Crystal, Space group, Functional, Result
Zn₂Rh₂Ca, "P4/mbm, no. 127", r2SCAN, average Bader volume of Ca 12.5 Å³; average Bader volume of Rh 20.7 Å³; average Bader volume of Zn 12.7 Å³
InPdTb, "P6̄2m, no. 189", r2SCAN, average Bader volume of Tb 17.7 Å³; average Bader volume of Pd 24.4 Å³; average Bader volume of In 23.3 Å³
K₂ZrP₂O₈, "P3̄, no. 147", r2SCAN, average Bader volume of K 20.4 Å³; average Bader volume of Zr 10.0 Å³; average Bader volume of P 2.8 Å³; average Bader volume of O 17.1 Å³
C10H6F4O4, P21/c, r²SCAN+rVV10, average Bader volume of C 7.9 Å³; average Bader volume of H 6.3 Å³; average Bader volume of O 15.2 Å³; average Bader volume of F 14.4 Å³
TaFeBiO₆, "P4₂nm, no. 102", r²SCAN+U, average Bader volume of Bi 15.1 Å³; average Bader volume of Fe 7.8 Å³; average Bader volume of Ta 9.2 Å³; average Bader volume of O 13.3 Å³
TaVNi, Amm2, r2SCAN, average Bader volume of Ta 16.1 Å³; average Bader volume of V 11.4 Å³; average Bader volume of Ni 13.7 Å³
Sn₄Zn₄Sr₃, "Immm, no. 71", r2SCAN, average Bader volume of Sr 21.2 Å³; average Bader volume of Zn 23.0 Å³; average Bader volume of Sn 34.2 Å³
BaCu2V2O8, P-1, r²SCAN+U, average Bader volume of Ba 24.1 Å³; average Bader volume of Cu 9.0 Å³; average Bader volume of V 7.4 Å³; average Bader volume of O 14.0 Å³
AuMoTa, "P2₁/m, no. 11", r2SCAN, average Bader volume of Ta 14.6 Å³; average Bader volume of Mo 17.0 Å³; average Bader volume of Au 19.1 Å³
LaCuIn6, P4/mmm, r2SCAN, average Bader volume of La 27.4 Å³; average Bader volume of Cu 17.4 Å³; average Bader volume of In 26.0 Å³
Ge₃Se₄, "C2/m, no. 12", r2SCAN, average Bader volume of Ge 16.2 Å³; average Bader volume of Se 28.2 Å³
Pt₄Mn, "C2/m, no. 12", r2SCAN, average Bader volume of Mn 9.5 Å³; average Bader volume of Pt 16.4 Å³
CuNa₂Rb₃P₂, "P6₃/mmc, no. 194", r²SCAN+rVV10, average Bader volume of Rb 30.0 Å³; average Bader volume of Na 12.8 Å³; average Bader volume of Cu 24.0 Å³; average Bader volume of P 47.4 Å³
Ba2YRhO6, Fm-3m, r2SCAN, average Bader volume of Ba 22.4 Å³; average Bader volume of Y 11.6 Å³; average Bader volume of Rh 9.9 Å³; average Bader volume of O 13.1 Å³
Zn₅VZr₆, "Cmmm, no. 65", r2SCAN, average Bader volume of Zr 17.2 Å³; average Bader volume of V 18.9 Å³; average Bader volume of Zn 20.2 Å³
TiULaO₆, "P3̄1c, no. 163", r²SCAN+U, average Bader volume of La 19.5 Å³; average Bader volume of U 15.6 Å³; average Bader volume of Ti 6.9 Å³; average Bader volume of O 15.0 Å³
La₃SbTe₂, "Immm, no. 71", r²SCAN+rVV10, average Bader volume of La 24.7 Å³; average Bader volume of Sb 44.3 Å³; average Bader volume of Te 43.2 Å³
K₂C₂, "I4₁/acd, no. 142", r2SCAN, average Bader volume of K 23.3 Å³; average Bader volume of C 25.0 Å³
ZnAu₅Cu₂, "I4/mmm, no. 139", r2SCAN, average Bader volume of Cu 11.6 Å³; average Bader volume of Au 18.1 Å³; average Bader volume of Zn 12.0 Å³
Cu₂Pu, "Imma, no. 74", r2SCAN, average Bader volume of Pu 21.1 Å³; average Bader volume of Cu 16.1 Å³
Ga₇Ag₃Mg, "P3m1, no. 156", r2SCAN, average Bader volume of Mg 6.2 Å³; average Bader volume of Ag 20.4 Å³; average Bader volume of Ga 18.8 Å³
V₂TiC₂, "Immm, no. 71", r2SCAN, average Bader volume of Ti 10.2 Å³; average Bader volume of V 10.6 Å³; average Bader volume of C 12.0 Å³
TiLa₆Ge₂S₁₄, "P3, no. 143", r2SCAN, average Bader volume of La 20.8 Å³; average Bader volume of Ti 11.1 Å³; average Bader volume of Ge 12.1 Å³; average Bader volume of S 27.6 Å³
Ga₃IrSc₄, "P4/mmm, no. 123", r2SCAN, average Bader volume of Sc 11.4 Å³; average Bader volume of Ir 26.1 Å³; average Bader volume of Ga 24.4 Å³
InZnCaSr, "F4̄3m, no. 216", r2SCAN, average Bader volume of Sr 20.9 Å³; average Bader volume of Ca 16.4 Å³; average Bader volume of Zn 34.1 Å³; average Bader volume of In 44.9 Å³
FrPH₄, "Cmcm, no. 63", r2SCAN, average Bader volume of Fr 48.5 Å³; average Bader volume of P 35.2 Å³; average Bader volume of H 12.3 Å³
Ba₂OTe, "P4/nmm, no. 129", r²SCAN+rVV10, average Bader volume of Ba 27.5 Å³; average Bader volume of O 16.3 Å³; average Bader volume of Te 55.5 Å³
V₂OF₈, "P2/c, no. 13", r²SCAN+rVV10, average Bader volume of V 6.1 Å³; average Bader volume of O 13.9 Å³; average Bader volume of F 14.4 Å³
Ga₃CrSc₃Ge₂, "P6̄2m, no. 189", r2SCAN, average Bader volume of Sc 11.8 Å³; average Bader volume of Cr 15.6 Å³; average Bader volume of Ga 19.0 Å³; average Bader volume of Ge 24.7 Å³
C₇H₇N₃O₃, "Pmn2₁, no. 31", r²SCAN+rVV10, average Bader volume of C 10.0 Å³; average Bader volume of H 5.0 Å³; average Bader volume of O 16.0 Å³; average Bader volume of N 12.3 Å³
ZrSc₂Te₄, "C2/m, no. 12", r²SCAN+rVV10, average Bader volume of Sc 12.0 Å³; average Bader volume of Zr 16.5 Å³; average Bader volume of Te 39.2 Å³
TlCsSiS₃, "P1̄, no. 2", r²SCAN+rVV10, average Bader volume of Cs 37.4 Å³; average Bader volume of Tl 32.7 Å³; average Bader volume of Si 5.9 Å³; average Bader volume of S 33.6 Å³